Calculated properties

formula & space group & theory & volume-specific absorption cross-section σ_abs/V of a small sphere in H₂O (400–700 nm) [μm²/μm³] & volume-specific absorption cross-section σ_abs/V of a small sphere in H₂O (700–1350 nm) [μm²/μm³] \\
\hline
SrNi3In2 & P6/mmm & r2SCAN & 22 & 5.8 \\
Nb2Ni2GeSi & Pmc21 & r2SCAN & 12 & 4.4 \\
rhombohedral Ce2Os3U & R-3m, no. 166 & r2SCAN & 8.0 & 3.6 \\
CaPdGa & Pnma & r2SCAN & 27 & 5.5 \\
tetragonal Hf3MnRh2 & P4/mmm, no. 123 & r2SCAN & 13 & 6.1 \\
HoAs & Fm-3m & r2SCAN & 12 & 4.1 \\
tetragonal NbNi8 & I4/mmm, no. 139 & r2SCAN & 10 & 3.2 \\
orthorhombic Ir5PdY6 & Immm, no. 71 & r2SCAN & 25 & 4.7 \\
orthorhombic CuSi & Pnma, no. 62 & r2SCAN & 7.5 & 3.1 \\
monoclinic La6P2RhS3 & C2/m, no. 12 & r2SCAN+rVV10 & 12 & 15 \\
trigonal Mo2NiP4Ti & P-3m1, no. 164 & r2SCAN & 12 & 5.0 \\
tetragonal Ir3YZr2 & P4/mmm, no. 123 & r2SCAN & 15 & 5.9 \\